Simulation summary

At the r²SCAN level, GaIr<sub>3</sub>Zr<sub>2</sub> [P6<sub>3</sub>/mmc] shows a real part of the dielectric constant at a wavelength of 633 nm of -1.4 and an imaginary permittivity ε″ at 633 nm of 24. At the r²SCAN with HSE06's shift level, melt-quenched amorphous SiO<sub>2</sub>-BaO (molar ratio 75:25) (remark: a learned potential made the glass) shows a theoretical Tauc gap of 6.308 eV and a n at 633 nm of 1.583. At the r²SCAN+rVV10 level, CsBSe<sub>3</sub> [P2<sub>1</sub>/c] shows a formation energy relative to the convex hull of 0.0 meV atom⁻¹, an E<sub>coh</sub> of 3.74 eV/atom and a theoretical density of 4.48 g/cc. At the PBEsol level, Bi<sub>2</sub>La [Cmmm] shows a V/N of 30.9 Å³/atom.